First-principles data

Re2AlSi2 in I4/mmm; vdW-DF-cx; D_calc: 11.30 g/cc; energy above the convex hull of competing phases: 44 meV per atom; total density of states (TDOS) at EF: 0.59 per eV per atom
MgS in F-43m; DFT (r2SCAN); D_calc: 2.07 g/cc; energy above the convex hull of competing phases: 29 meV per atom; cohesive energy of the solid: 3.97 eV/atom [lab value: MgS (Fm-3m): cohesive energy = 4 eV per atom (from formation heats); MgS (cubic, Fm-3m): density = 2.68 g/cm³ (theoretical density)]
V2CrRe in Fm-3m; DFT (r2SCAN); D_calc: 10.59 g/cc; energy above the convex hull of competing phases: 44 meV per atom; cohesive energy of the solid: 5.34 eV/atom; total density of states (TDOS) at EF: 0.57 per eV per atom
F2IIn2 in I4/mmm; r2SCAN+rVV10; D_calc: 6.13 g/cc; cohesive energy of the solid: 3.26 eV/atom; total density of states (TDOS) at EF: 0.413 per eV per atom
amorphous Zn42Ge29W20Ga9 oxide; r2SCAN+rVV10 (remark: a learned potential made the glass); material density: 5.40 g/cc
(ZnO)0.429(HfO2)0.271(In2O3)0.13(SiO2)0.169 glass; r2SCAN+rVV10 (remark: a learned potential made the glass); material density: 6.483 g/cc; elastic modulus: 104 GPa; average cation coordination number: 5.02; average bond length: 2.026 angstrom; formation energy: -2.47 eV/atom
N4TiW3 in C2; DFT (r2SCAN); D_calc: 13.65 g/cc; cohesive energy of the solid: 6.68 eV/atom; total density of states (TDOS) at EF: 0.38 per eV per atom
HfSiW in Pnma; DFT (r2SCAN); D_calc: 13.15 g/cc; energy above the convex hull of competing phases: -34 meV per atom; cohesive energy of the solid: 6.99 eV/atom; total density of states (TDOS) at EF: 0.36 per eV per atom
Ba24CrO40Si7 in I-4m2; DFT (r2SCAN); D_calc: 5.76 g/cc; energy above the convex hull of competing phases: 1 meV per atom; cohesive energy of the solid: 5.87 eV/atom
F2Xe in I4/mmm; r2SCAN+D4; D_calc: 4.47 g/cc; energy above the convex hull of competing phases: -20 meV per atom [lab value: density = 4.32 g/cm³ (tetragonal, single crystal, from unit cell, X-ray and neutron diffraction)]
amorphous In46Zn36Sn18 oxide; r2SCAN+rVV10 (remark: a learned potential made the glass); material density: 6.522 g/cc; elastic modulus: 105.236 GPa; average cation coordination number: 5.225; average bond length: 2.097 angstrom; formation energy: -1.712 eV/atom
Cu(HSO4)2 in P21/c; r2SCAN+U+rVV10; D_calc: 3.02 g/cc; energy above the convex hull of competing phases: 3 meV per atom
Co25Ta4 in I-43m; DFT (r2SCAN); D_calc: 10.83 g/cc; cohesive energy of the solid: 5.22 eV/atom; total density of states (TDOS) at EF: 0.76 per eV per atom
amorphous Hf40Sc36Zr24 oxide; r2SCAN+rVV10 (remark: a learned potential made the glass); material density: 6.743 g/cc; elastic modulus: 145.300 GPa; average cation coordination number: 6.379; average bond length: 2.120 angstrom; formation energy: -3.739 eV/atom
Au2Rb6Se in R-3m; r2SCAN+rVV10; D_calc: 3.86 g/cc; energy above the convex hull of competing phases: 86 meV per atom; cohesive energy of the solid: 2.16 eV/atom; total density of states (TDOS) at EF: 0.37 per eV per atom
Cd2GaLiS4 in I-42m; hybrid DFT (HSE06); D_calc: 3.905 g/cc; mean NN distance: 2.376 angstrom; cell parameter a: 5.756 angstrom; unit-cell edge length c: 11.03 angstrom; mean S-site bond distance (CN = 4): 2.462 angstrom
moganite (SiO2) in C2/c; r2SCAN+rVV10; D_calc: 2.74 g/cc; energy above the convex hull of competing phases: -454 meV per atom; cohesive energy of the solid: 6.53 eV/atom [lab value: SiO2 (phase not stated): density = 2.65 g/cm³ (crystalline), cohesive energy = 6.43 eV per atom (heats of formation)]
Al2CuNTi3 in Fd-3m; DFT (r2SCAN); D_calc: 4.92 g/cc; energy above the convex hull of competing phases: -15 meV per atom; cohesive energy of the solid: 5.20 eV/atom; total density of states (TDOS) at EF: 0.65 per eV per atom
amorphous Zn58In42 oxide; r2SCAN+rVV10 (remark: a learned potential made the glass); material density: 6.28 g/cc
YFeSc2O6 in Pc; r2SCAN+U; D_calc: 4.75 g/cc; energy above the convex hull of competing phases: 39 meV per atom
Fe2TiO5 in Cc; r2SCAN+U; D_calc: 4.73 g/cc; energy above the convex hull of competing phases: 23 meV per atom [lab value: Fe2TiO5 (pseudobrookite, Cmcm): density = 4.39 g/cm³]
As3N3Nb4Ta2 in Cm; DFT (r2SCAN); D_calc: 9.792 g/cc; mean NN distance: 2.354 angstrom; cell parameter a: 11.79 angstrom; lattice parameter b: 3.228 angstrom; unit-cell edge length c: 9.234 angstrom; β (conventional cell): 105.1 degrees
CuHfVO5 in P21/c; DFT (r2SCAN); D_calc: 7.25 g/cc; energy above the convex hull of competing phases: 69 meV per atom; cohesive energy of the solid: 6.20 eV/atom
Au2Cd2O7 in Imma; DFT (r2SCAN); D_calc: 9.11 g/cc; energy above the convex hull of competing phases: 149 meV per atom; cohesive energy of the solid: 3.08 eV/atom